| formula | space group | case | method | result |
|---|---|---|---|---|
| TlAs4O6Br | P6/mmm | - | r²SCAN+rVV10 | energy above hull (E_hull) 0.0 meV/atom; E_coh per atom 4.01 eV per atom; mass per unit volume 5.26 g/cc; formation energy per atom including spin-orbit coupling -1.225 eV per atom |
| CuPd2F6 | C2/c | - | r²SCAN+rVV10 | net spin moment 0.00 μB/atom |
| Sc5GeS4 | I4/m | - | DFT (r2SCAN) | mean atomic volume 18.4 Å3/atom |
| cubic perovskite CsCaCl3 | Pm-3m | - | HSEsol | mean atomic volume 30.8 Å3/atom |
| bismuth indium tin chloride (BiInSnCl6) | P-31c | - | r²SCAN+rVV10 | computed VBM–CBM gap 2.21 eV |
| Sr2MgAl2 intermetallic | Immm | - | DFT (r2SCAN) | DOS at E_F 0.56 per eV per atom |
| C30H28N2O14Zn3 | P-1 | - | r²SCAN+rVV10 | mean atomic volume 9.9 Å3/atom |
| BaAg2SbCl8 | P-1 | - | r²SCAN+rVV10 | EFG V_zz (Ag) -5.67 ×10²¹ V/m²; silver electric field gradient (EFG) asymmetry parameter 0.78; EFG V_zz (Ba) -11.3 ×10²¹ V/m²; barium electric field gradient (EFG) asymmetry parameter 0.77; magnitude of the Ba quadrupole coupling constant 64.7 MHz; position of the highest-frequency peak in the barium NQR spectrum 35.4 MHz |
| YFeTeO6 | P-31c | temperature: 300, mass of: Y, mass: 138.9 | Boltzmann equation in PET-OMat, on a structure that the potential relaxed and DFT didn't, with Y's mass set to 138.9 | κ_C/(κ_P + κ_C) at T = 300 K (MLIP-based phonon BTE, mass substitution on one element) 3.37 %; Γ_4ph/Γ_total of heat-carrying modes (300 K, MLIP-based BTE, modified mass for one element) 3.5 %; mean free path Λ_50 at which the normalized cumulative κ_lat reaches 0.5 (BTE with an ML potential, one element's mass modified, T = 300 K) 41.5 nm; a-axis lattice thermal conductivity at 300 K (BTE, machine-learned potential, atomic mass of one element modified) 7.81 W m⁻¹ K⁻¹; MLIP-based phonon thermal conductivity in the b direction at 300 K from Boltzmann transport theory with one element's mass artificially altered 7.81 W m⁻¹ K⁻¹; MLIP-based κ_ph parallel to c at 300 K from the Peierls–Boltzmann equation, with one element assigned a different atomic mass 7.24 W m⁻¹ K⁻¹ |
| RbPu(SO4)2 | P2/c | - | r²SCAN+U | nearest-neighbour S–O distance 1.45 Å; nearest-neighbour Pu–O distance 2.39 Å; nearest-neighbour Rb–O distance 2.99 Å |
| cesium sodium tin oxide (CsNaSn2O3) | C2 | - | DFT (PBEsol) | formation enthalpy -1.40 eV per atom |
| GeTeSe | Pmm2 | - | r²SCAN+rVV10 | unscreened Drude plasma frequency ħω_p 2.85 eV; lowest bare plasma energy over all polarisations 2.33 eV; lowest bulk plasmon energy 1.32 eV; width of the transparency window above the plasmon 0.29 eV; absorptance averaged over the solar spectrum in the opaque limit 67 %; luminous transmittance of a 10 nm thick film 48 % |
| praseodymium rhodium carbide (PrRh3C) | Pm-3m | (100) face, top layer PrRh, then Rh2C | DFT (r2SCAN) | work function φ 3.15 eV |
| CdGeAs2 | P-4m2 | lattice parameters set to ZnGeAs2 values | PBEsol+D3 | density of electronic states g(E) within roughly 0.2 eV on either side of the Fermi level 0.098 states/eV per atom |
| NiRhAl2 intermetallic | P3m1 | lattice parameters set to NiCuAl2 values | DFT (PBEsol) | computed VBM–CBM gap 0.00 eV |
| Ca2Au12Zn5 intermetallic | R-3m | - | DFT (r2SCAN) | Fermi-level DOS projected onto Ca 3d orbitals (per eV per Ca atom) 0.38; Fermi-level DOS projected onto Au 5d orbitals (per eV per Au atom) 0.077; Fermi-level DOS projected onto Zn 3d orbitals (per eV per Zn atom) 0.007 |
| PdCu3 intermetallic | I4/mmm | (100) face, 9.2 Å thick film | DFT (LDA) | density of electronic states g(E) within roughly 0.2 eV on either side of the Fermi level 0.299 states/eV per atom |
| Rb2Ba3Si4Te4O24 | R-3 | - | r²SCAN+rVV10 | mass per unit volume 5.10 g/cc; energy relative to competing phases 41 meV/atom; E_coh per atom 5.10 eV per atom |
| barium iron oxide (Ba2FeO4) | P21/c | - | r²SCAN+U | number of electrons in occupied 5p states per Ba atom 5.9; band center ε_5p − E_VBM of occupied Ba states -11.02 eV; number of electrons in occupied 3d states per Fe atom 5.8; band center ε_3d − E_VBM of occupied Fe states -4.73 eV; number of electrons in occupied 2p states per O atom 5.2; band center ε_2p − E_VBM of occupied O states -2.08 eV |
| calcium cobalt silicide (CaCo2Si2) | I4/mmm | - | DFT (r2SCAN) | small-sphere absorption in water over the 400–700 nm range 18 μm²/μm³; small-sphere absorption in water over the 700–1350 nm range 7.7 μm²/μm³ |
| film of Fd-3m ZnGa2O4 (100) on Cmcm Sr3Sn2O7 (100) | - | - | r²SCAN+rVV10 | work of separation 1.59 J/m²; minimum distance across the interface d_min 1.83 Å; interface dipole Δ 0.93 eV |
| LaCeRu2Sn2 | Cm | - | DFT (r2SCAN) | number of electrons in occupied 5p states per Sn atom 2.7; centre of gravity of the occupied Sn 5p states with respect to the Fermi energy -2.74 eV |
| Sr2PtCu intermetallic | P21/m | - | DFT (r2SCAN) | elastic constant C44 26.4 GPa; elastic constant C55 21.4 GPa; elastic constant C66 26.3 GPa; elastic constant C15 6.0 GPa; elastic constant C25 -1.3 GPa; elastic constant C35 -3.6 GPa |
| Co3Ni7 | C2/m | - | DFT (r2SCAN) | largest site-resolved magnetic moment 2.05 μ_B; magnetic polarization J 1.19 T; modulus of the electron spin polarization P(E_F) 70 %; energy by which FM order is favored over the best competing order 68 meV per magnetic atom |
| NbSe2Br2 | C2/m | - | HSE06+D3 | electron band mass 1.21 m_0 |
| thallium magnesium plutonium oxide (TlMgPuO6) | P42nm | - | r²SCAN shifted to the HSE06 gap | long-wavelength index of refraction 2.38; electronic contribution to the dielectric constant 5.68; optical constant n at 589 nm 2.59; optical birefringence (λ → ∞) 0.080; optical birefringence at 589 nm 0.074; direct absorption edge (α = 1 μm⁻¹) 2.48 eV |
| Ti3Au on 3C-SiC(110) | - | - | DFT (r2SCAN) | interfacial energy per unit area (γ_int) 0.90 J/m² |
| rubidium bismuth oxide (RbBiO3) | R-3 | - | DFT (r2SCAN) | in-plane electron effective mass m*_ab 0.42 m_0; effective electron mass in the c direction 0.85 m_0 |
| W5Mo intermetallic | Cmmm | - | DFT (r2SCAN) | shear modulus G 156 GPa; elastic modulus (E) 401 GPa |
| FrSbCl6 | C2/c | - | r²SCAN+rVV10 | density of states effective mass for electrons 1.8 m_0; effective density of states for electrons at T = 300 K 6.1e+19 per cm³; ΔE to next CB 0.00 eV; hole effective mass 5.8 m_0; valence-band density-of-states effective mass 5.6 m_0; N_V (300 K) 3.3e+20 per cm³ |
| vanadium tungsten boride (VWB4) | Pmma | - | r²SCAN+rVV10 | density of electronic states g(E) within roughly 0.4 eV on either side of the Fermi level 0.423 states/eV per atom |
| praseodymium zirconium chloride (PrZrCl7) | C2/m | - | r²SCAN+rVV10 | formation enthalpy -2.39 eV per atom |